First-principles data

Compound; Method; Conventional cell volume [Å³]; Number of atoms in the cell; Volume per atom [Å³]
2H-Au; EAM (force field); 34.06; 2; 17.03